At the r²SCAN level, hexagonal Hf₄GeC₃ (P6₃/mmc) shows a ρλ along the worst axis of 19.4 ×10⁻¹⁶ Ω m². At the r²SCAN level, hexagonal SmIr₃B₂ (P6/mmm) shows a ρλ along the worst axis of 25.1 ×10⁻¹⁶ Ω m². According to r²SCAN, Zr2Ni3Si5 (Ibam) has a ρλ along the worst axis of 37.0 ×10⁻¹⁶ Ω m². According to r²SCAN, Ce3NiSi3 (Imm2) has a ρλ along the worst axis of 104 ×10⁻¹⁶ Ω m² and a degree of spin polarization of the current of -19 %. At the r²SCAN level, PdTi6S12 (C2/m) shows a ρλ along the worst axis of 101 ×10⁻¹⁶ Ω m². According to r²SCAN, tetragonal La₂Pt₄Al₃Sn (P-4m2) has a ρλ along the worst axis of 34.2 ×10⁻¹⁶ Ω m². According to r²SCAN, ScTi3Ru4 (Pmmm) has a ρλ along the worst axis of 21.1 ×10⁻¹⁶ Ω m². At the r²SCAN level, rhombohedral Y₂Ni₆SiB (R-3m) shows a ρλ along the worst axis of 22.5 ×10⁻¹⁶ Ω m². At the r²SCAN level, orthorhombic Sc₅MgAl₆ (Immm) shows a ρλ along the worst axis of 34.0 ×10⁻¹⁶ Ω m². At the r²SCAN level, tetragonal Sr₂Ag₃Sn₄Ge (P-4m2) shows a ρλ along the worst axis of 78.8 ×10⁻¹⁶ Ω m². According to r²SCAN, tetragonal HfPdCuSi₂ (I-4m2) has a ρλ along the worst axis of 17.0 ×10⁻¹⁶ Ω m². At the r²SCAN level, orthorhombic Y₇Au₂Se₂ (Imm2) shows a ρλ along the worst axis of 97.8 ×10⁻¹⁶ Ω m² and a degree of spin polarization of the current of 16 %. At the r²SCAN level, BaMgAu2 (Pnma) shows a ρλ along the worst axis of 28.3 ×10⁻¹⁶ Ω m². According to r²SCAN+rVV10, monoclinic Ba₆NSe₂I₃ (C2/m) has a ρλ along the worst axis of 57.0 ×10⁻¹⁶ Ω m². According to r²SCAN, orthorhombic Y₃ScPd₄ (Pmmm) has a ρλ along the worst axis of 12.3 ×10⁻¹⁶ Ω m². According to r²SCAN, hexagonal Pt₃CrO₈ (P6₃mc) has a ρλ along the worst axis of 532 ×10⁻¹⁶ Ω m² and a degree of spin polarization of the current of 100 %. At the r²SCAN level, SrPdAuIn2 (P4/nmm) shows a ρλ along the worst axis of 31.6 ×10⁻¹⁶ Ω m². According to r²SCAN, orthorhombic Ca₂Zn₂In (Immm) has a ρλ along the worst axis of 17.5 ×10⁻¹⁶ Ω m². At the r²SCAN level, orthorhombic Ca₃Pd₃Ge (Cmcm) shows a ρλ along the worst axis of 36.9 ×10⁻¹⁶ Ω m². According to r²SCAN, Y5AsP4 (Immm) has a ρλ along the worst axis of 105 ×10⁻¹⁶ Ω m². At the r²SCAN level, Ca2Pt3CuSi4 (P-4m2) shows a ρλ along the worst axis of 41.8 ×10⁻¹⁶ Ω m². At the r²SCAN level, rhombohedral AgZn₂Al (R-3m) shows a ρλ along the worst axis of 11.3 ×10⁻¹⁶ Ω m². According to r²SCAN, hexagonal Ni₂In has a ρλ along the worst axis of 24.0 ×10⁻¹⁶ Ω m². At the r²SCAN+rVV10 level, monoclinic BiSn₃Te₆ (P2₁/m) shows a ρλ along the worst axis of 163 ×10⁻¹⁶ Ω m². At the r²SCAN level, Ni8AlGe2 (C2/m) shows a ρλ along the worst axis of 10.8 ×10⁻¹⁶ Ω m². At the r²SCAN level, hexagonal BaRhCu (P-6m2) shows a ρλ along the worst axis of 82.9 ×10⁻¹⁶ Ω m². At the r²SCAN level, hexagonal SmRh₆Ge₄ (P-6m2) shows a ρλ along the worst axis of 25.5 ×10⁻¹⁶ Ω m². At the r²SCAN level, ScHfNiSi2 (C2/m) shows a ρλ along the worst axis of 24.6 ×10⁻¹⁶ Ω m². At the r²SCAN level, tetragonal Ca₂Ag₃GaGe₄ (P-4m2) shows a ρλ along the worst axis of 106 ×10⁻¹⁶ Ω m². According to r²SCAN, SrPtSn (C2/m) has a ρλ along the worst axis of 46.2 ×10⁻¹⁶ Ω m². According to r²SCAN+rVV10, trigonal AuNb₂Te₄ (P3m1) has a ρλ along the worst axis of 54.9 ×10⁻¹⁶ Ω m². At the r²SCAN level, Ta3Nb2Mo (P21/m) shows a ρλ along the worst axis of 9.80 ×10⁻¹⁶ Ω m².